Calculated properties

Task: estimate the r2SCAN meta-GGA result for IrZrGe (#189).
Answer: stiffness coefficient c11 357 GPa, stiffness coefficient c12 144 GPa, stiffness coefficient c13 135 GPa, stiffness coefficient c33 328 GPa and stiffness coefficient c44 98.7 GPa

Task: estimate the r2SCAN meta-GGA result for MgBaSi (#62).
Answer: stiffness coefficient c44 39.1 GPa, stiffness coefficient c55 21.3 GPa and stiffness coefficient c66 36.6 GPa

Q: What does r2SCAN meta-GGA give for Sn2Ag2ScY (#156)?
A: The stiffness coefficient c11 is 150 GPa, the stiffness coefficient c12 is 74.4 GPa, the stiffness coefficient c13 is 42.8 GPa, the stiffness coefficient c33 is 119 GPa, the stiffness coefficient c44 is 48.3 GPa and the stiffness coefficient c14 is 1.4 GPa.

Q: What does r2SCAN meta-GGA give for CsSb2O8P (#12)?
A: The stiffness coefficient c46 is -7.7 GPa.

Task: estimate the r2SCAN meta-GGA result for Sm2C3N6 (#12).
Answer: stiffness coefficient c11 144 GPa, stiffness coefficient c12 57.2 GPa, stiffness coefficient c13 76.0 GPa, stiffness coefficient c22 129 GPa, stiffness coefficient c23 72.5 GPa and stiffness coefficient c33 360 GPa

Task: estimate the r2SCAN meta-GGA result for BaMg2Au2Ga2 (R-3m).
Answer: stiffness coefficient c11 115 GPa, stiffness coefficient c12 48.0 GPa, stiffness coefficient c13 41.7 GPa, stiffness coefficient c33 62.2 GPa, stiffness coefficient c44 16.4 GPa and stiffness coefficient c14 0.2 GPa

Q: What does r2SCAN meta-GGA give for HoMoO4Cl (C2/m)?
A: The stiffness coefficient c44 is 16.4 GPa, the stiffness coefficient c55 is 38.0 GPa, the stiffness coefficient c66 is 5.5 GPa, the stiffness coefficient c15 is 9.5 GPa, the stiffness coefficient c25 is -3.4 GPa and the stiffness coefficient c35 is -4.7 GPa.

Q: What does r2SCAN+rVV10 give for SnBa4I4 (#12)?
A: The stiffness coefficient c46 is -1.7 GPa.